Task: estimate the r²SCAN result for Zr2Pd2Ag in P4/mbm.
Answer: conventional cell volume (10 atoms) 187.8 Å³

Q: What does HSE06 give for intermetallic CaZn2Al2 in #139?
A: The unit cell volume (10 atoms) is 195.1 Å³.

Task: estimate the PBE result for LiTl3SiS4 in #160.
Answer: unit-cell volume (hexagonal axes) 735.2 Å³ and number of atoms in the cell 27

Q: What does r²SCAN give for BeNaAgSiSe4 in C2?
A: The unit-cell volume (48 atoms) is 1100 Å³.

Task: estimate the AFQMC result for beta-lead(II) fluoride.
Answer: volume of the unit cell (12 atoms) 204.8 Å³

Task: estimate the PBEsol result for Cu2GaBTe4 in I-4.
Answer: unit cell volume (16 atoms) 383.7 Å³

Task: estimate the optB88-vdW result for SnSi3 in P-4m2.
Answer: cell volume V 96.03 Å³ and number of formula units Z 1

Q: What does MS0 give for the titanium niobium fluoride TiNbF6 in #225 (remark: doubtful)?
A: The volume of the unit cell is 524.9 Å³, the number of formula units Z is 4 and the volume per atom is 16.40 Å³.

Q: What does PBEsol give for the hafnium molybdenum nitride HfMoN2 in #187?
A: The conventional cell volume (Z = 1) is 42.92 Å³ and the volume per atom is 10.73 Å³.

Q: What does PBE give for In3NPAs in #156?
A: The unit-cell volume is 144.2 Å³, the number of atoms in the cell is 6 and the volume per atom is 24.04 Å³.

Q: What does PBEsol give for the magnesium cadmium zinc oxide MgCdZnO3 in #156?
A: The cell volume (Z = 2) is 158.9 Å³.

Task: estimate the HSEsol result for AlSi3As in #9.
Answer: unit cell volume 425.6 Å³, number of formula units Z 4 and volume per atom 21.28 Å³

Q: What does HSE06 give for TiPdZnAl in F-43m?
A: The unit cell volume is 238.6 Å³ and the number of formula units Z is 4.

Q: What does r²SCAN give for RbPu2O7 in Imma?
A: The unit cell volume is 678.8 Å³, the number of atoms in the cell is 40 and the volume per atom is 16.97 Å³.

Task: estimate the PET-MAD-S 1.6 (machine-learned potential) result for the lead germanide Pb2Ge3 in #166 (remark: doubtful: it relaxed to a cell whose proportions differ from the given one's by over 8%).
Answer: volume of the unit cell (hexagonal axes) 894.7 Å³ and number of formula units Z 6

Task: estimate the r²SCAN result for the indium gallium phosphide In3GaP4 in #121.
Answer: unit cell volume 388.2 Å³, number of formula units Z 2 and volume per atom 24.26 Å³

Task: estimate the r²SCAN result for intermetallic SrHgCd2 in #63.
Answer: unit cell volume (16 atoms) 423.7 Å³ and volume per atom 26.48 Å³

Q: What does PET-OMat-S (machine-learned potential) give for scheelite-type scandium vanadate?
A: The cell volume is 260.0 Å³, the number of formula units Z is 4 and the volume per atom is 10.83 Å³.

Task: estimate the PBEsol result for the calcium cobalt oxide Ca2CoO3 in #71.
Answer: volume of the conventional unit cell (Z = 2) 142.5 Å³

Task: estimate the r²SCAN result for intermetallic Ni5CuIn2 in #55.
Answer: cell volume (Z = 2) 204.3 Å³

Task: estimate the LDA result for the lithium indium gallium selenide Li2InGaSe4 in #121.
Answer: unit cell volume 373.2 Å³ and number of formula units Z 2

Q: What does r²SCAN give for TlYW2O8 in I-4?
A: The cell volume (24 atoms) is 343.9 Å³.

Task: estimate the PET-OMat-S (machine-learned potential) result for Ta3Ru in P4/mmm.
Answer: cell volume 68.32 Å³ and number of formula units Z 1

Task: estimate the r²SCAN result for ordered Cd0.5Hg0.5Se0.75Te0.25 in #156.
Answer: cell volume 246.7 Å³, number of atoms in the cell 8 and volume per atom 30.84 Å³

Task: estimate the PBEsol result for intermetallic Ba2CoAu in #160.
Answer: unit cell volume (hexagonal axes, 12 atoms) 414.8 Å³ and volume per atom 34.57 Å³

Task: estimate the PBEsol result for Pb5Se5S in #12.
Answer: volume of the unit cell (22 atoms) 623.1 Å³

Q: What does r²SCAN give for intermetallic YAuIn in #194?
A: The cell volume V is 137.1 Å³ and the number of formula units Z is 2.

Q: What does PBE give for gadolinium scandate in #62?
A: The unit-cell volume (20 atoms) is 255.0 Å³.

Task: estimate the PBE+D3(BJ) result for gold.
Answer: volume of the unit cell (4 atoms) 70.00 Å³ and volume per atom 17.50 Å³

Q: What does r²SCAN give for the potassium sodium manganese sulfide KNaMnS6 in #146?
A: The unit-cell volume (hexagonal axes) is 580.2 Å³ and the number of formula units Z is 3.

Task: estimate the r²SCAN result for the niobium gallium carbide Nb3Ga2C in #213.
Answer: unit cell volume (Z = 4) 351.6 Å³

Task: estimate the PBEsol result for AuPb4P2 in C2/m.
Answer: volume of the unit cell (Z = 2) 376.9 Å³